Zn₄S₃Te [R3m, rhombohedral], -4.5% uniaxial strain along [0001], other dimensions held | r²SCAN | lowest zone-centre optic mode frequency (negative when imaginary): 38.32 cm-1
ThGe [Fm-3m], In substituting for Ge, 1 in 16 | PBEsol | ΔE_sub: 1.75 eV
monoclinic hafnium oxide, vacancy–C defect pair (V(O)–C(O)) | r²SCAN (remark: at or just beyond a band edge in HSE06) | (3-/2-) level relative to the valence band maximum: 4.98 eV
Al₂Ga₂GeO₈ [C2/m, monoclinic] | r²SCAN | static k value: 9.0
Al₃InP₂SbAs [Amm2, orthorhombic], at 4.5 GPa | SG4 | lowest zone-centre optic mode frequency (negative when imaginary): -36.90 cm-1
CdZn4S2Se3 [R3m] | r²SCAN | ΔHf: -0.86 eV/atom
Co₂FeTi₂Sb₃ [P3m1, trigonal], double counting: fixed, kelvin: 600 | r2SCAN+DMFT at 600 K with a fixed double counting | minimum of the magnetic-ion character at the VBM and at the CBM (DMFT, 0 if gapless or if the gap is set by a wide band): 0.00 %
F-43m GaSb(100) on Fm-3m CaS(100) | r2SCAN+rVV10 with HSE06 band edges | valence band offset (GaSb relative to CaS): 2.31 eV | conduction band offset (GaSb relative to CaS): -0.47 eV